Calculated properties

## rock-salt KF
HSE06@PBE results
computed VBM–CBM gap: 8.44 eV
observed: band gap 11.0 eV

## tantalum chromium carbide TaCr2C2 (Cmcm)
r²SCAN results
computed VBM–CBM gap: 0.00 eV

## NaCl-type RbI
HSE06@PBE results
computed VBM–CBM gap: 4.84 eV
observed: band gap 6.1 eV (rocksalt)

## KNO (C2/m)
an optimally tuned hybrid results
computed VBM–CBM gap: 5.90 eV

## calcium bismuth iodide Ca2BiI (C2/c)
r2SCAN+rVV10 results
computed VBM–CBM gap: 1.25 eV

## monoclinic VAg3O4, biaxially strained by -1.5% in the (001) plane
PBEsol results
computed VBM–CBM gap: 0.78 eV

## LuTeCl (Pmmn)
DD-r2SCANH with spin-orbit coupling results
computed VBM–CBM gap: 2.13 eV

## Cu2MgTe2 (P-3m1)
r2SCAN+rVV10 results
computed VBM–CBM gap: 0.58 eV

## ordered Sn0.125Ge0.125Si0.75 (R3m), 2 GPa
GW (G0W0@PBE) results
computed VBM–CBM gap: 0.55 eV

## zinc-blende ZnSe (F-43m), under uniaxial strain of +2% in the [111] direction
GW (G0W0@PBE) results
computed VBM–CBM gap: 2.27 eV
observed: unstrained ZnSe (zincblende, F-43m): band gap 2.67 eV

## yttrium aluminum nitride YAl2N3 (Cm)
GLLB-SC results
computed VBM–CBM gap: 4.01 eV

## potassium sodium gallium arsenide K2NaGaAs2 (Ibam), start: r²SCAN
GW (G0W0@r2SCAN) results
computed VBM–CBM gap: 1.93 eV

## Ge5STe4 (Cm)
HSE06 results
computed VBM–CBM gap: 0.88 eV

## thallium lead fluoride Tl3PbF5 (P4/nmm)
an optimally tuned hybrid with spin-orbit coupling results
computed VBM–CBM gap: 4.95 eV

## GaAl2As3 (Imm2)
HSE06@PBE results
computed VBM–CBM gap: 1.89 eV

## titanium tungsten nitride TiWN (I41md)
PW91 results
computed VBM–CBM gap: 0.00 eV